Calculated properties

r2SCAN+U run on CaMn₂SnO₆ in R3 finished: rms displacement along one axis at 0 K (Ca) = 0.047 Å, rms displacement along one axis at 0 K (Mn) = 0.039 Å, rms displacement along one axis at 0 K (Sn) = 0.031 Å, rms displacement along one axis at 0 K (O) = 0.055 Å
DFT-r2SCAN run on Ba3Zr2TiO9 in P-3m1 finished: rms displacement along one axis at 0 K (Ba) = 0.036 Å, rms displacement along one axis at 0 K (Zr) = 0.031 Å, rms displacement along one axis at 0 K (Ti) = 0.039 Å, rms displacement along one axis at 0 K (O) = 0.060 Å
DFT-r2SCAN run on tetragonal lithamide finished: rms displacement along one axis at 0 K (Li) = 0.089 Å, rms displacement along one axis at 0 K (N) = 0.073 Å, rms displacement along one axis at 0 K (H) = 0.167 Å
DFT-r2SCAN run on Ti₃W(PO₄)₆ in R3 finished: rms displacement along one axis at 0 K (Ti) = 0.039 Å, rms displacement along one axis at 0 K (W) = 0.027 Å, rms displacement along one axis at 0 K (P) = 0.040 Å, rms displacement along one axis at 0 K (O) = 0.062 Å
r2SCAN+rVV10 run on Cs2Mn3Se4 in Ibam finished: rms displacement along one axis at 0 K (Cs) = 0.048 Å, rms displacement along one axis at 0 K (Mn) = 0.049 Å, rms displacement along one axis at 0 K (Se) = 0.047 Å
DFT-r2SCAN run on ZnIrSbO6 in P42nm finished: rms displacement along one axis at 0 K (Zn) = 0.040 Å, rms displacement along one axis at 0 K (Ir) = 0.024 Å, rms displacement along one axis at 0 K (Sb) = 0.028 Å, rms displacement along one axis at 0 K (O) = 0.053 Å
DFT-r2SCAN run on K2SrP2O6 in C2/m finished: rms displacement along one axis at 0 K (K) = 0.063 Å, rms displacement along one axis at 0 K (Sr) = 0.040 Å, rms displacement along one axis at 0 K (P) = 0.043 Å, rms displacement along one axis at 0 K (O) = 0.068 Å
DFT-r2SCAN run on AsPO₅ in P2₁2₁2₁ finished: rms displacement along one axis at 0 K (As) = 0.031 Å, rms displacement along one axis at 0 K (P) = 0.037 Å, rms displacement along one axis at 0 K (O) = 0.053 Å
DFT-r2SCAN run on MgGeP2 in I-42d finished: rms displacement along one axis at 0 K (Mg) = 0.060 Å, rms displacement along one axis at 0 K (Ge) = 0.041 Å, rms displacement along one axis at 0 K (P) = 0.050 Å
DFT-r2SCAN run on Al₄SnS₇ in Pc finished: rms displacement along one axis at 0 K (Al) = 0.053 Å, rms displacement along one axis at 0 K (Sn) = 0.048 Å, rms displacement along one axis at 0 K (S) = 0.055 Å
DFT-r2SCAN run on SrAu₅ in P6/mmm finished: rms displacement along one axis at 0 K (Sr) = 0.050 Å, rms displacement along one axis at 0 K (Au) = 0.036 Å
r2SCAN+rVV10 run on PbCl2-type barium bromochloride in Pnma finished: rms displacement along one axis at 0 K (Ba) = 0.046 Å, rms displacement along one axis at 0 K (Br) = 0.052 Å, rms displacement along one axis at 0 K (Cl) = 0.067 Å